Computed values

r²SCAN+rVV10 run on Sr2InSe4 (P-1) finished: electron m* (∥ a) = 0.23 m₀, effective electron mass at 20° to the [011̄] direction = 6.9 m₀, effective electron mass at 5° to the [011] direction = 9.9 m₀
DFT-HSE06 run on La4GeAs2S (P2/m) finished: calculated energy gap = 0.0 eV
mTASK run on Bi₃(TeO₆)(BO₃) (P6₃), using the r²SCAN-relaxed structure finished: calculated energy gap = 4.2 eV
DFT-r2SCAN run on LaYPd4Al2 (P-6m2) finished: electric field gradient Vzz at La = -13.5 ×10²¹ V/m², La quadrupolar asymmetry parameter ηQ = 0.00, La quadrupolar coupling constant CQ (absolute value) = 67.4 MHz, frequency of the uppermost La NQR line = 14.4 MHz, electric field gradient Vzz at Y = -5.02 ×10²¹ V/m², Y quadrupolar asymmetry parameter ηQ = 0.00
DFT-r2SCAN run on Mg₃CoPt₁₂ intermetallic (P4/mmm) finished: electric field gradient Vzz at Co = -2.46 ×10²¹ V/m², Co quadrupolar asymmetry parameter ηQ = 0.00, Co quadrupolar coupling constant CQ (absolute value) = 25.0 MHz, frequency of the uppermost Co NQR line = 5.36 MHz
DFT-r2SCAN run on Ni2RhPt5 (Pbam) finished: N(EF) = 1.22 per eV per atom
DFT-r2SCAN run on Ru₅Rh intermetallic (Cm) finished: Drude plasma energy ħΩ_p = 7.16 eV, √⟨v_F²⟩ = 5.67 ×10⁵ m/s, ρ·λ = 5.75 ×10⁻¹⁶ Ω m², minimum plasma frequency = 6.29 eV, ωp,max = 7.76 eV, electrical resistivity times electron mean free path (ρ·λ) for transport along the best axis = 5.10 ×10⁻¹⁶ Ω m²
DFT-HSE06 run on yttrium tantalum nitride YTaN₂ (R3̄m), (101̄0) slab, slab thickness = 5.6 Å finished: D(E) averaged from about 0.2 eV below to about 0.2 eV above EF = 0.279 states/eV per atom
DFT-r2SCAN run on CuTh₂(PO₄)₃ (C2/c) finished: r²SCAN energy gap without spin-orbit interaction = 3.36 eV
r²SCAN+rVV10 shifted to the HSE06 gap run on RbTlCdBr6 (P312) finished: calculated absorption onset relative to the band gap = 0.16 eV, direct absorption onset at α = 10 μm⁻¹ = 3.18 eV, direct absorption coefficient at 589 nm = 0.00 per μm, ideal solar conversion efficiency of a 0.5 micron thick PV cell without phonon-assisted absorption = 6.8 %
r²SCAN+U+rVV10 run on cobalt protactinium chloride CoPa₆Cl₁₅ (Im3̄m) finished: E_f = -1.8 eV per atom
r²SCAN+D3(BJ) run on Ag₂Au₂TeSe (Cmm2) finished: CBM effective mass = 0.16 m₀
r²SCAN with HSE06 band edges run on Zn₂GeSiP₄ (I4̄), Al atom occupying a Ge lattice site, growth conditions giving the lowest defect formation energy finished: E_form at the VBM (q = 0) = 0.91 eV, E_form at the VBM (q = -1) = 0.94 eV
HSE06+D3 run on Sb6Se2Te7 (Cm), sheet, 2 layers finished: energy of cleavage = 0.3 J/m2
r²SCAN+D4 run on magnesium gallium nitride MgGaN (P4/nmm) finished: mean atomic volume = 12 A^3/atom
r²SCAN+rVV10 run on ZnIn2Se3S (P1) finished: electric field gradient Vzz at Zn = -0.94 ×10²¹ V/m², Zn quadrupolar asymmetry parameter ηQ = 0.46, Zn quadrupolar coupling constant CQ (absolute value) = 2.76 MHz, frequency of the uppermost Zn NQR line = 0.797 MHz, electric field gradient Vzz at S = -8.90 ×10²¹ V/m², S quadrupolar asymmetry parameter ηQ = 0.35
r²SCAN+rVV10 run on Ag3Br3Cl2 (Cm) finished: E_f = -0.4 eV per atom
DFT-r2SCAN run on lanthanum magnesium iridium germanide LaMgIrGe₂ (I4̄m2) finished: NN Ge–Ge separation = 2.58 angstrom, first-neighbor distance r(Ir–Ge) = 2.58 angstrom, first-neighbor distance r(Mg–Ge) = 2.58 angstrom, first-neighbor distance r(La–Ge) = 3.24 angstrom
DFT-r2SCAN run on BaYMn2O5 (P4/mmm), (101) surface, ending in half a plane of Ba over O finished: isotropic part of the surface stress tensor (positive for tension) = 2.5 N/m
vdW-DF-cx run on SnPtS3Se (Pm) finished: CBM effective mass = 0.51 m₀
DFT-r2SCAN run on YMg₂CBi (P4/mmm) finished: modulus of rigidity (G) = 62.6 GPa, elastic modulus (E) = 148 GPa, Poisson ratio = 0.18, ρ = 5.90 g/cm³, bulk modulus = 78.0 GPa, universal anisotropy index A^U = 0.20
r²SCAN+rVV10 shifted to the HSE06 gap run on C₁₆H₈F₂N₂O₂ (P2₁/c) finished: RI (long-wavelength limit) = 2.15, electronic part of the relative permittivity (εel) = 4.61, optical anisotropy Δn in the long-wavelength limit = 0.476, birefringence at 589 nm = 1.400, direct absorption onset at α = 1 μm⁻¹ = 1.56 eV
DFT-r2SCAN run on SrMg₂Al₉ intermetallic (R3̄m) finished: 450 nm reflectance = 78 %, 550 nm reflectance = 77 %, 633 nm reflectance = 77 %, 650 nm reflectance = 77 %
DFT-r2SCAN run on silver zinc tin sulfide Ag₂ZnSnS₄ (I4̄2m), temp. 300 K finished: phonon frequency below which 50% of the heat is carried = 52 1/cm, phonon frequency below which 90% of the heat is carried = 134 1/cm
r²SCAN+rVV10 run on RbPu₂SbS₈ (Cm) finished: Sb quadrupolar coupling constant CQ (absolute value) = 281 MHz, frequency of the uppermost Sb NQR line = 79.0 MHz
rev-vdW-DF2 run on alpha-CsHF2 (I4/mcm) finished: mean atomic volume = 18 A^3/atom
DFT (LDA) run on rubidium gold silver telluride Rb₂AuAgTe₂ (C2/m), in the Rb₂AuAgSe₂ lattice finished: calculated smallest valence-to-conduction band gap at the same k-point = 1.274 eV
r²SCAN + spin-orbit coupling run on FeGeSi30 (P1) finished: r2SCAN band gap with spin-orbit coupling = 0.74 eV
DFT-HSE06 run on tin zinc sulfide SnZnS₂ (P6₃mc) finished: calculated smallest valence-to-conduction band gap at the same k-point = 2.215 eV
revPBE0+SOC run on magnesium zirconium fluoride MgZrF₆ (R3̄) finished: calculated energy gap = 9.9 eV
DFT-PBEsol run on MgCd₄Se₂Te₃ (R3m), under 2 GPa pressure finished: calculated energy gap = 0.4 eV
r²SCAN+U run on rubidium sodium plutonium chloride Rb₂NaPuCl₆ (P2₁/c) finished: magnetic moment per atom = 0.5 μB/atom